At the r2SCAN+rVV10 level, Ba2GeSe4 (space group Ama2) shows a mean on site force constant (Ba) of 66 N/m, a mean on site force constant (Ge) of 212 N/m and a mean on site force constant (Se) of 96 N/m.
According to r2SCAN+U, La₂NiAlO₆ (space group #12) has a mean on site force constant (La) of 180 N/m, a mean on site force constant (Ni) of 383 N/m, a mean on site force constant (Al) of 274 N/m and a mean on site force constant (O) of 176 N/m.
According to r²SCAN, CaSeO4 (space group Cmce) has a mean on site force constant (Ca) of 114 N/m, a mean on site force constant (Se) of 974 N/m and a mean on site force constant (O) of 269 N/m.
At the r²SCAN level, LaInO₃ (space group #11) shows a mean on site force constant (La) of 178 N/m, a mean on site force constant (In) of 292 N/m and a mean on site force constant (O) of 154 N/m.
According to r²SCAN, ZrCuSn₂ (space group #129) has a mean on site force constant (Zr) of 119 N/m, a mean on site force constant (Cu) of 76 N/m and a mean on site force constant (Sn) of 128 N/m.
According to r2SCAN+rVV10, AgIn₃As₂S₂ (space group #115) has a mean on site force constant (Ag) of 45 N/m, a mean on site force constant (In) of 137 N/m, a mean on site force constant (As) of 164 N/m and a mean on site force constant (S) of 115 N/m.
According to r²SCAN, Y3Bi5O12 (space group I-43m) has a mean on site force constant (Y) of 194 N/m, a mean on site force constant (Bi) of 281 N/m and a mean on site force constant (O) of 166 N/m.
At the r2SCAN+U level, MgV4O9 (space group P4/n) shows a mean on site force constant (Mg) of 62 N/m, a mean on site force constant (V) of 570 N/m and a mean on site force constant (O) of 252 N/m.
At the r²SCAN level, La₃Ni (space group #62) shows a mean on site force constant (La) of 44 N/m and a mean on site force constant (Ni) of 30 N/m.
According to r²SCAN, Ba₇Rh(BO₃)₆ (space group #148) has a mean on site force constant (Ba) of 105 N/m, a mean on site force constant (Rh) of 500 N/m, a mean on site force constant (B) of 581 N/m and a mean on site force constant (O) of 282 N/m.
According to r2SCAN+U, NiSeO₂ (space group #1) has a mean on site force constant (Ni) of 161 N/m, a mean on site force constant (Se) of 316 N/m and a mean on site force constant (O) of 204 N/m.
According to r²SCAN, CuGaTeS (space group #24) has a mean on site force constant (Cu) of 58 N/m, a mean on site force constant (Ga) of 141 N/m, a mean on site force constant (Te) of 147 N/m and a mean on site force constant (S) of 130 N/m.